Computed values

PBEsol gives Mg3BN3 in P4/mmm (uniaxially strained by +2% along [001], zero transverse strain) a frequency of the lowest Γ-point optical mode (negative values denote imaginary frequencies) of 153.3 cm⁻¹.
r2SCAN predicts that UB2C in Pmma has an EFG tensor eigenvalue Vzz for B of -0.78 ×10²¹ V/m², an electric field gradient asymmetry η at the boron nucleus of 0.71, a B quadrupolar coupling constant CQ (absolute value) of 0.768 MHz, a highest ν_NQR(B) of 0.415 MHz, an EFG tensor eigenvalue Vzz for C of 1.46 ×10²¹ V/m² and an electric field gradient asymmetry η at the carbon nucleus of 0.66.